Calculated properties

Fe$_{4}$SnC$_{2}$Se in P$\bar{6}$m2
functional: WC
remark: another spin order may be lower
magnetic moment per formula unit: 4.56 μB

Re2BeSi3 in I41md
functional: DFT (r2SCAN)
magnetic moment: 0.00 μB/formula unit

MnRu$_{4}$Ga$_{3}$ in R$\bar{3}$m
functional: r2SCAN+rVV10
remark: not the ground state
magnetic moment per formula unit: 2.21 μB

C$_{18}$H$_{19}$Br$_{2}$FeN$_{6}$O$_{3}$S$_{2}$ in Cc
functional: DFT (LDA)
remark: another spin order may be lower
net magnetic moment: 5.00 μB/formula unit

Ti$_{3}$CN in R3m
functional: r2SCAN+rVV10
remark: the magnetic order is undecided
magnetic moment per formula unit: 0.51 μB

MgMn$_{7}$S$_{4}$Se$_{4}$ in P3m1
functional: DFT (PBEsol)
remark: not the ground state
M$_{tot}$ per f.u.: 34.67 Bohr magnetons

NiCu in R$\bar{3}$m
functional: DFT (LDA)
total spin moment per formula unit: 0.42 μB

NiPdHg$_{4}$ in P4/mmm
functional: DFT (r2SCAN)
magnetic moment: 0.00 μB/formula unit

silicon phosphide in C2/m
functional: hybrid DFT (HSE06)
net magnetisation: 0.00 μB per formula unit

TiTeSe$_{2}$O$_{8}$ in C2/c
functional: r2SCAN+rVV10
M$_{tot}$ per f.u.: 0.00 Bohr magnetons

SrMgSn$_{3}$ in I4mm
functional: DFT (r2SCAN)
net magnetisation: 0.00 μB per formula unit

SrCdSe$_{2}$ in R$\bar{3}$m
functional: r2SCANh
total magnetic moment: 0.00 μB per formula unit

Ba$_{3}$FeRhO$_{7}$ in I4mm
functional: DFT (r2SCAN)
remark: the magnetic order is undecided
magnetic moment: 4.87 μB/formula unit

Tb2SeF4 in R-3m
functional: DFT (r2SCAN)
remark: 4f moments left out
magnetic moment per formula unit: 0.00 μB

Ba2CrRuO6 in P63mc
functional: DFT (r2SCAN)
M$_{tot}$ per f.u.: 4.0 Bohr magnetons

NbVCo$_{4}$Zn$_{2}$ in P4/mmm
functional: DFT (r2SCAN)
magnetic moment: 0.00 μB/formula unit

calcium plumbate in Pbam
functional: DFT (PBE)
magnetic moment per formula unit: 0.00 μB

YCu2ScTe4 in P3m1
functional: hybrid DFT (HSE06)
net moment per formula unit: 0.00 μB

La3SbSe3 in R3c
functional: HSEsol
net magnetic moment: 0.00 μB per formula unit

Zn$_{2}$FeAl$_{3}$O$_{8}$ in R$\bar{3}$m
functional: r2SCAN+U
magnetic moment: 0.00 μB/formula unit

LiFeTiI$_{6}$ in C2
functional: r2SCAN+U+rVV10
total magnetic moment: 0.00 μB/formula unit

CsH$_{4}$IF$_{4}$ in R3
functional: DFT (PBE)
total magnetic moment: 0.00 μB/formula unit

Ba$_{2}$InIrO$_{6}$ in P$\bar{3}$m1
functional: DFT (r2SCAN)
remark: the magnetic order is undecided
total spin moment: 2.0 μB per formula unit

Hf$_{5}$Pd$_{3}$ in P6$_{3}$/mcm
functional: DFT (r2SCAN)
net magnetic moment: 0.00 μB/formula unit